Y3TiGa12 (P4/mmm) / r²SCAN / distance between nearest gallium atoms 2.81 Å / shortest Ti–Ga bond length 2.81 Å / shortest Y–Ga bond length 2.95 Å
UNI (P4/nmm, No. 129) / r²SCAN+rVV10 / shortest U–N bond length 2.27 Å / shortest U–I bond length 3.39 Å
C₂₀H₁₈S₂ (Cmc2₁, No. 36) / r²SCAN+rVV10 / shortest C–H bond length 1.08 Å / distance between nearest carbon atoms 1.39 Å / shortest C–S bond length 1.76 Å
AlCu₂Ba (R3̄m, No. 166) / r²SCAN / shortest Cu–Al bond length 2.50 Å / shortest Ba–Cu bond length 3.16 Å
ScMgPt2 (Cmmm) / r²SCAN / shortest Mg–Pt bond length 2.79 Å / shortest Sc–Pt bond length 2.79 Å
C15 Pt₂Ce / r²SCAN / distance between nearest platinum atoms 2.74 Å / shortest Ce–Pt bond length 3.22 Å
GaInZnSc (Pmmm, No. 47) / r²SCAN / shortest Sc–Ga bond length 2.93 Å / shortest Zn–In bond length 2.93 Å
CoNbZr (Fmmm, No. 69) / r²SCAN / distance between nearest cobalt atoms 2.61 Å / shortest Nb–Co bond length 2.64 Å / shortest Zr–Co bond length 2.66 Å
Mg11In13 (Cmmm) / r²SCAN / distance between nearest indium atoms 3.01 Å / shortest Mg–In bond length 3.08 Å / distance between nearest magnesium atoms 3.14 Å
Zn₆AuNi₅ (Cmmm, No. 65) / r²SCAN / shortest Ni–Zn bond length 2.47 Å / shortest Au–Zn bond length 2.63 Å
C₂₈H₂₉ClCuN₃O₄ (P1, No. 1) / r²SCAN+rVV10 / shortest H–C bond length 1.08 Å / shortest N–C bond length 1.35 Å / distance between nearest carbon atoms 1.38 Å / shortest O–Cl bond length 1.45 Å / shortest N–Cu bond length 2.00 Å
Al₅TiZr₆ (Immm, No. 71) / r²SCAN / shortest Zr–Al bond length 2.96 Å / shortest Zr–Ti bond length 2.96 Å
OsNi₂Na₃O₆ (C2/m, No. 12) / r²SCAN+U / shortest Os–O bond length 1.98 Å / shortest Ni–O bond length 2.10 Å / shortest Na–O bond length 2.32 Å
Bi₄AgRhLa₂ (P4̄m2, No. 115) / r²SCAN+rVV10 / shortest Ag–Bi bond length 2.81 Å / shortest Rh–Bi bond length 2.81 Å / distance between nearest bismuth atoms 3.30 Å / shortest La–Rh bond length 3.35 Å
Pu₂F₅ (C2/c, No. 15) / r²SCAN+U / shortest Pu–F bond length 2.41 Å
K₂PtC₄N₄I₂ (P2₁/c, No. 14) / r²SCAN / shortest C–N bond length 1.16 Å / shortest Pt–C bond length 2.00 Å / shortest Pt–I bond length 2.71 Å / shortest K–N bond length 2.87 Å
Pu₃SrCs₂O₁₂ (R3̄m, No. 166) / r²SCAN / shortest Pu–O bond length 1.84 Å / shortest Sr–O bond length 2.60 Å / shortest Cs–O bond length 3.09 Å
SiO2 (P213) / r²SCAN / shortest Si–O bond length 1.60 Å
LaCrN2 (Cmce) / r²SCAN / shortest Cr–N bond length 1.87 Å / shortest La–N bond length 2.43 Å
C4H6N10 (P21/c) / r²SCAN+rVV10 / shortest H–N bond length 1.01 Å / distance between nearest nitrogen atoms 1.27 Å / shortest C–N bond length 1.33 Å
Ag₅Pd₆Sb (Immm, No. 71) / r²SCAN / shortest Pd–Sb bond length 2.65 Å / shortest Pd–Ag bond length 2.72 Å
Sn₃Pt₂IrLa₃ (P6̄2m, No. 189) / r²SCAN / shortest Ir–Sn bond length 2.80 Å / shortest Pt–Sn bond length 2.96 Å / shortest La–Pt bond length 3.12 Å
PtRuLaGe₂ (P4/nmm, No. 129) / r²SCAN / shortest Ru–Ge bond length 2.47 Å / shortest Pt–Ge bond length 2.52 Å / shortest La–Ru bond length 3.28 Å
Cs2BeH4 (Pnma) / r²SCAN / shortest Be–H bond length 1.46 Å / shortest Cs–H bond length 3.04 Å